Computed values

Task: estimate the r2SCAN with HSE06 band edges result for an O monovacancy in Nb₂P₄O₁₅ (No. 4) (on the 2a site, fractional coordinates 0.48, 0.77, 0.72) (remark: further charges may be stable).
Answer: zero-phonon line for hole capture in charge state +1 3.15 eV, relaxation energy E_rel (hole capture, initial charge +1) 1.05 eV, ⟨ħω⟩ (h⁺ capture, initial q = +1) 114 meV, classical barrier for nonradiative hole capture in charge state +1 1.06 eV, PL peak position for radiative hole capture by the +1 charge state 2.11 eV and PL band width W(300 K) for hole capture by the +1 state 0.82 eV

Task: estimate the r2SCAN+rVV10 with HSE06 band edges result for F incorporated on the Te sublattice in LaGaTe₂ (No. 11) (on the 2e position, fractional coordinates 0.7, 0.25, 0.42) (remark: further charges may be stable).
Answer: zero-phonon line for hole capture in charge state -1 1.06 eV, relaxation energy E_rel (hole capture, initial charge -1) 0.20 eV, ⟨ħω⟩ (h⁺ capture, initial q = -1) 17 meV, lower limit of the Huang-Rhys parameter for hole capture at q = -1 11.8, classical barrier for nonradiative hole capture in charge state -1 0.91 eV and PL peak position for radiative hole capture by the -1 charge state 0.85 eV

Q: What does r2SCAN+rVV10 with HSE06 band edges give for Si incorporated on the vanadium sublattice in V₂O₅ (No. 62) (Wyckoff site 4c, atomic coordinates 0.07, 0.25, 0.11) (remark: further charges may be stable)?
A: The zero-phonon line for hole capture in charge state -1 is 1.88 eV.

Task: estimate the r2SCAN with HSE06 band edges result for W incorporated on the Ti sublattice in tetragonal BaTiO₃ (remark: further charges may be stable; By its imaginary polar vibration the perfect crystal would distort at 0 K, and these numbers are for the undistorted form).
Answer: zero-phonon line for hole capture in charge state +1 3.08 eV, relaxation energy E_rel (hole capture, initial charge +1) 0.53 eV, ⟨ħω⟩ (h⁺ capture, initial q = +1) 77 meV, lower limit of the Huang-Rhys parameter for hole capture at q = +1 6.9, classical barrier for nonradiative hole capture in charge state +1 3.03 eV and PL peak position for radiative hole capture by the +1 charge state 2.54 eV

Task: estimate the r2SCAN with HSE06 band edges result for a S monovacancy in Mg₂ZnS₃ (No. 9) (on the 4a site, fractional coordinates 0.38, 0.08, 0.13).
Answer: zero-phonon line for hole capture in charge state 0 2.09 eV, relaxation energy E_rel (hole capture, initial charge 0) 1.42 eV, ⟨ħω⟩ (h⁺ capture, initial q = 0) 20 meV, lower limit of the Huang-Rhys parameter for hole capture at q = 0 72.4, classical barrier for nonradiative hole capture in charge state 0 0.08 eV and PL peak position for radiative hole capture by the 0 charge state 0.67 eV

Q: What does r2SCAN with HSE06 band edges give for O incorporated on the P sublattice in ordered In₀.₅Al₀.₅P (No. 115) (remark: further charges may be stable)?
A: The zero-phonon line for hole capture in charge state 0 is 1.15 eV, the relaxation energy E_rel (hole capture, initial charge 0) is 0.64 eV, the ⟨ħω⟩ (h⁺ capture, initial q = 0) is 23 meV, the lower limit of the Huang-Rhys parameter for hole capture at q = 0 is 27.9, the classical barrier for nonradiative hole capture in charge state 0 is 0.10 eV and the PL peak position for radiative hole capture by the 0 charge state is 0.51 eV.

Task: estimate the r2SCAN with HSE06 band edges result for interstitial Y in Y₂(CO₃)₃ (No. 199) (remark: further charges may be stable).
Answer: zero-phonon line for hole capture in charge state +1 4.19 eV, relaxation energy E_rel (hole capture, initial charge +1) 2.88 eV, PL peak position for radiative hole capture by the +1 charge state 1.30 eV and PL band width W(300 K) for hole capture by the +1 state 1.10 eV

Q: What does r2SCAN with HSE06 band edges give for interstitial H in AuGaS2 (Cc) (remark: further charges may be stable)?
A: The zero-phonon line for hole capture in charge state -1 is 1.30 eV, the relaxation energy E_rel (hole capture, initial charge -1) is 0.83 eV, the ⟨ħω⟩ (h⁺ capture, initial q = -1) is 77 meV and the classical barrier for nonradiative hole capture in charge state -1 is 0.07 eV.

Task: estimate the r2SCAN with HSE06 band edges result for Eu on In's site in CuMg2InS4 (I-42m).
Answer: zero-phonon line for hole capture in charge state -1 1.58 eV, relaxation energy E_rel (hole capture, initial charge -1) 0.15 eV, PL peak position for radiative hole capture by the -1 charge state 1.43 eV and PL band width W(300 K) for hole capture by the -1 state 0.21 eV

Task: estimate the r2SCAN+rVV10 with HSE06 band edges result for interstitial Si in Al₂SiTe (No. 122).
Answer: zero-phonon line (ZPL) for electron capture at q = +2 0.96 eV, E_rel (e⁻ capture at q = +2) 0.31 eV, average phonon energy for electron capture in charge state +2 23 meV, lower limit on the Huang–Rhys factor for electron capture by a center of charge +2 13.7, classical activation energy for non-radiative electron capture by a centre of charge +2 0.34 eV and PL peak position for radiative electron capture by the +2 charge state 0.65 eV

Q: What does r2SCAN with HSE06 band edges give for N on Ga's site in InGa2N3 (Cmc21)?
A: The zero-phonon line for hole capture in charge state +1 is 1.22 eV, the relaxation energy E_rel (hole capture, initial charge +1) is 0.67 eV, the ⟨ħω⟩ (h⁺ capture, initial q = +1) is 47 meV, the lower limit of the Huang-Rhys parameter for hole capture at q = +1 is 14.2, the classical barrier for nonradiative hole capture in charge state +1 is 0.11 eV and the PL peak position for radiative hole capture by the +1 charge state is 0.55 eV.

Q: What does r2SCAN+rVV10 with HSE06 band edges give for Al incorporated on the Ge sublattice in Ba₂GeS₄ (No. 62) (remark: The perfect crystal gains by a distortion that a defect or a carrier set off in another calculation, so it is probably unstable at 0 K, and these numbers are for the undistorted form)?
A: The zero-phonon line (ZPL) for electron capture at q = 0 is 2.44 eV, the E_rel (e⁻ capture at q = 0) is 0.70 eV, the average phonon energy for electron capture in charge state 0 is 29 meV, the lower limit on the Huang–Rhys factor for electron capture by a center of charge 0 is 23.7, the classical activation energy for non-radiative electron capture by a centre of charge 0 is 1.08 eV and the PL peak position for radiative electron capture by the 0 charge state is 1.74 eV.

Task: estimate the r2SCAN with HSE06 band edges result for Li incorporated on the Mg sublattice in Ba₂MgB₆O₁₂ (No. 148) (remark: further charges may be stable).
Answer: zero-phonon line (ZPL) for electron capture at q = 0 5.48 eV, E_rel (e⁻ capture at q = 0) 1.37 eV, average phonon energy for electron capture in charge state 0 108 meV, classical activation energy for non-radiative electron capture by a centre of charge 0 3.09 eV, PL peak position for radiative electron capture by the 0 charge state 4.11 eV and FWHM at 300 K of the luminescence from electron capture by a centre of charge 0 0.92 eV

Task: estimate the r2SCAN with HSE06 band edges result for a Sr monovacancy in Sr₃ZnPtO₆ (No. 167) (remark: further charges may be stable).
Answer: zero-phonon line (ZPL) for electron capture at q = -1 3.38 eV, E_rel (e⁻ capture at q = -1) 0.72 eV, average phonon energy for electron capture in charge state -1 63 meV, lower limit on the Huang–Rhys factor for electron capture by a center of charge -1 11.4, classical activation energy for non-radiative electron capture by a centre of charge -1 2.48 eV and PL peak position for radiative electron capture by the -1 charge state 2.66 eV

Q: What does r2SCAN with HSE06 band edges give for C on O's site in PbB4O7 (Pmn21) (site 4b at 0.22 0.87 0.32) (remark: further charges may be stable)?
A: The zero-phonon line for hole capture in charge state -2 is 3.60 eV, the relaxation energy E_rel (hole capture, initial charge -2) is 1.24 eV, the ⟨ħω⟩ (h⁺ capture, initial q = -2) is 89 meV, the PL peak position for radiative hole capture by the -2 charge state is 2.37 eV and the PL band width W(300 K) for hole capture by the -2 state is 0.81 eV.

Q: What does r2SCAN with HSE06 band edges give for La on Ba's site in BaMo3O10 (P21/c) (remark: further charges may be stable)?
A: The zero-phonon line for hole capture in charge state 0 is 3.21 eV, the relaxation energy E_rel (hole capture, initial charge 0) is 0.80 eV, the ⟨ħω⟩ (h⁺ capture, initial q = 0) is 83 meV, the classical barrier for nonradiative hole capture in charge state 0 is 1.83 eV, the PL peak position for radiative hole capture by the 0 charge state is 2.42 eV and the PL band width W(300 K) for hole capture by the 0 state is 0.63 eV.